{"compound": "rhombohedral Ca2NiPt3", "space_group": "R-3m", "method": "HSE06", "conventional cell volume (hexagonal axes) [Å³]": 320.0, "number of atoms in the cell": 18}
{"compound": "AsGa2AlP4", "space_group": "P-4m2", "method": "PBEsol", "conventional cell volume (Z = 1) [Å³]": 170.0}
{"compound": "A15 V3Pb", "method": "PET-OMat-S (machine-learned potential)", "conventional cell volume (Z = 2) [Å³]": 127.0}
{"compound": "monoclinic YScAlIn3Te6", "space_group": "C2", "method": "mBEEF", "conventional cell volume (Z = 2) [Å³]": 761.0}
{"compound": "Zr4InSn", "space_group": "P4/mcc", "method": "r2SCAN", "conventional cell volume (12 atoms) [Å³]": 275.6}
{"compound": "monoclinic Bi2Sc2S3Te3", "space_group": "Cm", "method": "PBE+D3(BJ)", "conventional cell volume [Å³]": 538.4, "number of formula units Z": 2, "volume per atom [Å³]": 26.92}
{"compound": "cubic NbPtSi", "space_group": "F-43m", "method": "MACE-MPA-0 (machine-learned potential)", "conventional cell volume [Å³]": 213.8, "number of formula units Z": 4}
{"compound": "tetragonal LaYAl2O6", "space_group": "P4/mmm", "method": "MACE-MPA-0 (machine-learned potential)", "conventional cell volume [Å³]": 106.9, "number of formula units Z": 1}
{"compound": "LuAu2", "space_group": "I4/mmm", "method": "BLYP", "conventional cell volume (Z = 2) [Å³]": 129.8}
{"compound": "BaZn3O4", "space_group": "P2/c", "method": "r²SCAN+rVV10", "conventional cell volume [Å³]": 234.9, "number of formula units Z": 2}
{"compound": "CdZn4Se5", "space_group": "Cm", "method": "r²SCAN+rVV10", "conventional cell volume [Å³]": 472.1, "number of formula units Z": 2}
{"compound": "tetragonal Sc2NbAlC", "space_group": "P4/mmm", "method": "r2SCAN", "conventional cell volume [Å³]": 85.49, "number of atoms in the cell": 5}
{"compound": "cubic Ba3AsSb", "space_group": "Pm-3m", "method": "PBEsol", "conventional cell volume (5 atoms) [Å³]": 229.3}
{"compound": "tetragonal Ba5Bi2O2", "space_group": "P4/mmm", "method": "r²SCAN+rVV10", "conventional cell volume (9 atoms) [Å³]": 304.8}
{"compound": "trigonal lithium hexafluoromolybdate(IV) (Li2MoF6)", "space_group": "P312", "method": "WC", "conventional cell volume [Å³]": 100.7, "number of atoms in the cell": 9}
{"compound": "GeSi5C6", "space_group": "P-4m2", "method": "r²SCAN+rVV10", "conventional cell volume [Å³]": 126.6, "number of formula units Z": 1}
{"compound": "rhombohedral ordered Mg0.2Cd0.8Te", "space_group": "R3m", "method": "r²SCAN+rVV10", "conventional cell volume (hexagonal axes) [Å³]": 1032, "number of atoms in the cell": 30}
{"compound": "cubic K2YAgBr6", "space_group": "Fm-3m", "method": "MACE-MPA-0 (machine-learned potential)", "conventional cell volume (40 atoms) [Å³]": 1441}
{"compound": "monoclinic HgIn2PbBr4", "space_group": "C2/m", "method": "PBEsol+D3(BJ)", "remark": "doubtful: it relaxed to a cell whose proportions differ from the given one's by over 8%", "conventional cell volume (Z = 2) [Å³]": 466.7}
{"compound": "trigonal W2Ti2S3Se5", "space_group": "P3m1", "method": "GFN1-xTB (tight binding)", "conventional cell volume (12 atoms) [Å³]": 215.0, "volume per atom [Å³]": 17.92}
{"compound": "monoclinic Na2Cu2CrTe4", "space_group": "C2/m", "method": "PBEsol", "conventional cell volume (Z = 2) [Å³]": 423.4, "volume per atom [Å³]": 23.52}
{"compound": "rhombohedral ScAuS2", "space_group": "R-3m", "method": "PBEsol", "conventional cell volume (hexagonal axes) [Å³]": 264.0, "number of atoms in the cell": 12, "volume per atom [Å³]": 22.00}
{"compound": "trigonal HfZrInN", "space_group": "P-3m1", "method": "mBEEF", "conventional cell volume [Å³]": 134.5, "number of formula units Z": 2}
{"compound": "Ir7Zn", "space_group": "Fm-3m", "method": "PBEsol", "conventional cell volume (Z = 4) [Å³]": 446.5}
{"compound": "tetragonal NaAgGa2O4", "space_group": "I-4", "method": "r2SCAN", "conventional cell volume (16 atoms) [Å³]": 212.0}
{"compound": "monoclinic SrMg2Ti2O7", "space_group": "Cm", "method": "r2SCAN", "conventional cell volume (24 atoms) [Å³]": 265.6}
{"compound": "NaReO4", "space_group": "I41/a", "method": "PBE", "conventional cell volume [Å³]": 357.6, "number of atoms in the cell": 24}
{"compound": "rhombohedral YNiAuZn", "space_group": "R3m", "method": "r2SCAN", "conventional cell volume (hexagonal axes) [Å³]": 219.7, "number of atoms in the cell": 12}
{"compound": "monoclinic ordered In0.75Al0.25N", "space_group": "Pm", "method": "PET-OMat-S+D3(BJ) (machine-learned potential)", "conventional cell volume [Å³]": 114.0, "number of atoms in the cell": 8, "volume per atom [Å³]": 14.25}
{"compound": "Pa2H2SeS", "space_group": "P-3m1", "method": "r2SCAN", "conventional cell volume (Z = 1) [Å³]": 98.76}
{"compound": "tetragonal Fe5MoGe2", "space_group": "P-4m2", "method": "HSE06", "conventional cell volume [Å³]": 109.2, "number of atoms in the cell": 8}
{"compound": "Pb2NbN3", "space_group": "C2/c", "method": "PET-MAD-S 1.6 (machine-learned potential)", "conventional cell volume [Å³]": 880.5, "number of formula units Z": 8, "volume per atom [Å³]": 18.34}